- Mg4Zr5 in P6_3mc: r2SCAN bulk modulus 65 GPa